Computed values

According to r²SCAN+rVV10, Rb3PmEr2S6 in C2/m (remark: 4f levels left out) has an E_above_hull of 4 meV/atom and a crystallographic density Dx of 4.75 g/cc.
At the r²SCAN+rVV10 level, K2AgZnBr5 in Cmc2_1 shows a ΔE(VB1–VB2) of 0.00 eV.
According to rev-vdW-DF2, GaSiSe3 in R-3 has an E_form of -0.42 eV per atom.
At the r²SCAN+D3(BJ) level, ZrSnS2Te2 in C2/m shows an electronic DOS in a window of about ±0.4 eV centered on the Fermi energy of 0.213 states/eV per atom.
According to r²SCAN, D023 MnPd3(112) surface in I4/mmm has an E_vac − EF of 4.60 eV.
According to r²SCAN, NaBaMoN3 in C2/c has an E_above_hull of 1 meV/atom, a crystal binding energy relative to isolated atoms of 4.63 eV per atom and a crystallographic density Dx of 5.39 g/cc.
According to r²SCAN, InTi3S6 in R-3 has a mean In Bader volume of 31.4 Å³, a mean Ti Bader volume of 8.9 Å³ and a mean S Bader volume of 27.0 Å³.
According to r²SCAN, Mn3Fe2Ge3 in P6_3/mcm has an EFG Vzz (Mn) of -1.44 ×10²¹ V/m², a Mn quadrupolar asymmetry parameter ηQ of 0.16, a magnitude of CQ(Mn) of 11.5 MHz, a highest nuclear quadrupole resonance frequency of manganese of 3.43 MHz, an EFG Vzz (Fe) of -3.22 ×10²¹ V/m² and a Fe quadrupolar asymmetry parameter ηQ of 0.00.